strontium lead tungsten sulfide (SrPbW₂S₈) [I4̄, no. 82]; r2SCAN; cell volume (24 atoms): 625.7 Å³
MgAg₂SiTe₄ [I4̄, no. 82]; PBEsol; unit cell volume: 485.8 Å³; number of atoms in the cell: 16; volume per atom: 30.36 Å³
Mn2Fe3 [C2/m]; HSE06 (remark: doubtful); unit cell volume (10 atoms): 142.2 Å³
Cs₂ThPo₃ [C2/m, no. 12]; r2SCAN+rVV10; cell volume: 1142 Å³; number of atoms in the cell: 24
Cd4TeSe3 [P-43m]; revPBE+D3(BJ); volume of the conventional unit cell: 238.0 Å³; number of formula units Z: 1
BaYF5 [Immm]; r2SCAN; volume of the unit cell: 302.8 Å³; number of atoms in the cell: 14
cesium tetraiodoaluminate [P6₂22, no. 180]; PBE; volume of the conventional unit cell: 1266 Å³; number of formula units Z: 3
Ni-Cr compound NiCr [Pmma, no. 51]; PBEsol; cell volume: 42.61 Å³; number of formula units Z: 2
NaMoO3 [Pm-3m]; r2SCAN+rVV10; cell volume V: 57.45 Å³; number of formula units Z: 1
Fe-Ag-Pd-Cu compound FeAg₅PdCu₂ [Fmm2, no. 42]; EAM (force field); unit cell volume (Z = 4): 551.6 Å³; volume per atom: 15.32 Å³
Na-Ni-In compound NaNi₂In₂ [P1̄, no. 2]; GAM; cell volume (5 atoms): 110.1 Å³
Au3AsS4 [I-42m]; r2SCAN; unit cell volume (16 atoms): 353.4 Å³
stannite-type copper manganese tin sulfide; PBE; unit cell volume (Z = 2): 333.6 Å³; volume per atom: 20.85 Å³
Au-Cu-In compound AuCu₂In₂ [I4mm, no. 107]; PBEsol; unit-cell volume: 173.6 Å³; number of atoms in the cell: 10; volume per atom: 17.36 Å³
strontium nickel copper arsenide (Sr₂NiCuAs₂) [P6̄m2, no. 187]; r2SCAN+rVV10; unit cell volume: 129.7 Å³; number of formula units Z: 1
Ag-Zn compound Ag₂Zn₃ [P3̄m1, no. 164]; r2SCAN+SOC; unit-cell volume (Z = 1): 86.14 Å³
Mn4Co2Ge3 [Ima2]; r2SCAN; unit cell volume (36 atoms): 492.8 Å³
Ag₃SbO₄ [P4̄3n, no. 218]; PBEsol; volume of the conventional unit cell (Z = 2): 239.3 Å³; volume per atom: 14.96 Å³
lanthanum yttrium manganese oxide (La₂YMn₃O₉) [Pnma, no. 62]; r2SCAN+U; unit cell volume: 723.0 Å³; number of formula units Z: 4
radium barium niobium oxide (Ra₂BaNb₂O₈) [C2/c, no. 15]; r2SCAN; conventional cell volume: 947.4 Å³; number of atoms in the cell: 52
LaSbS₂Br₂ [P2₁/c, no. 14]; HSE06; unit-cell volume: 1471 Å³; number of formula units Z: 8
calcium palladium germanide (Ca₂Pd₂Ge) [Fdd2, no. 43]; r2SCAN; conventional cell volume: 857.2 Å³; number of formula units Z: 8
ordered Al₀.₄Sc₀.₆N [C2/m, no. 12]; HSE06; volume of the conventional unit cell: 202.9 Å³; number of atoms in the cell: 20
Zr₂CN [P3m1, no. 156]; MACE-MPA-0 (machine-learned potential); volume of the unit cell (12 atoms): 152.0 Å³